Calculated properties

Ag6VF12 in R-3 was studied in HSE06 hybrid DFT (remark: HSE06 closes the semilocal gap, though in our runs on magnetic salts it nearly always widened so narrow a gap, so its electrons may have settled in another state), where its maximum absolute local magnetic moment on V (atomic-sphere integration) equals 0.73 μ_B, its maximum absolute local magnetic moment on Ag (atomic-sphere integration) equals 0.24 μ_B and its maximum absolute local magnetic moment on F (atomic-sphere integration) equals 0.10 μ_B.
CaTi<sub>2</sub>O<sub>4</sub> in No. 59 was studied in HSE06 hybrid DFT, where its maximum absolute local magnetic moment on Ti (atomic-sphere integration) equals 0.65 μ_B.